First-principles data

formula & space group & functional & remark & result \\
\hline
CsGeF3 & P21/m & r²SCAN & - & volume of the conventional unit cell 227.8 Å³; number of atoms in the cell 10 \\
Pd2S3 & Pmmn & r2SCAN+rVV10 & - & unit cell volume (Z = 2) 212.1 Å³ \\
C54 titanium disilicide & Fddd & PET-OMat-S (machine-learned potential) & - & volume of the conventional unit cell (24 atoms) 339.4 Å³; volume per atom 14.14 Å³ \\
ilmenite FeTiO3 & R-3 & r²SCAN & - & unit cell volume (hexagonal axes) 307.8 Å³; number of formula units Z 6 \\
lonsdaleite-type elemental tin & - & rVV10 & - & unit cell volume (4 atoms) 149.7 Å³ \\
ZrFeSb & P63mc & PET-OMat-S (machine-learned potential) & - & cell volume V (Z = 2) 111.7 Å³ \\
Hf2VN3 & P-3m1 & r²SCAN & doubtful & unit cell volume 64.13 Å³; number of atoms in the cell 6; volume per atom 10.69 Å³ \\
sodium tetrahydridogallate & F-43m & MACE-MPA-0 (machine-learned potential) & - & cell volume 348.9 Å³; number of atoms in the cell 24 \\
Ba2Zn2Pb & C2/c & r²SCAN & - & unit cell volume (Z = 4) 635.2 Å³ \\
SrSi4O9 & P321 & r²SCAN & - & volume of the conventional unit cell 472.9 Å³; number of atoms in the cell 42 \\
Hg6SSe5 & P3m1 & PET-MAD-S 1.6 (machine-learned potential) & - & unit-cell volume 350.2 Å³; number of formula units Z 1 \\
ordered Hf0.375Ti0.625N & P-4m2 & SevenNet-l3i5 (machine-learned potential) & - & unit-cell volume (16 atoms) 168.0 Å³ \\
Cd4Te3Se & P-43m & GGA-PBE & - & volume of the conventional unit cell 280.5 Å³; number of formula units Z 1; volume per atom 35.06 Å³ \\
La2Pt2Zn & Immm & GGA-PBEsol & - & conventional cell volume (10 atoms) 220.3 Å³ \\
CsYSeS & P63mc & r2SCAN+rVV10 & - & unit-cell volume 241.4 Å³; number of formula units Z 2 \\
YLuNb2O8 & C2 & GGA-PBEsol & - & cell volume V 285.3 Å³; number of formula units Z 2 \\
RuMn & Pm-3m & GGA-PBE & - & volume of the conventional unit cell (Z = 1) 26.76 Å³; volume per atom 13.38 Å³ \\
jamesonite Pb4FeSb6S14 & - & r2SCANh & - & cell volume V (Z = 2) 1250 Å³; volume per atom 25.01 Å³ \\
AuTlO2 & R-3m & GGA-PBEsol & - & volume of the conventional unit cell (hexagonal axes) 169.9 Å³; number of formula units Z 3; volume per atom 14.16 Å³ \\
tausonite (strontium titanium trioxide) & - & revTPSS & - & unit cell volume 60.68 Å³; number of atoms in the cell 5; volume per atom 12.14 Å³ \\
Ba4AsSe2I & P2/m & B3LYP & - & cell volume (Z = 1) 325.5 Å³ \\
C8H10N4 & P21/c & r2SCAN+rVV10 & - & conventional cell volume (44 atoms) 356.0 Å³ \\
Sc3Zr2Co4Pd6Al5 & I-4m2 & r²SCAN & - & cell volume 615.6 Å³; number of atoms in the cell 40; volume per atom 15.39 Å³ \\
YAlSe3 & R-3c & GGA-PBEsol & - & unit cell volume (hexagonal axes) 668.4 Å³; number of atoms in the cell 30 \\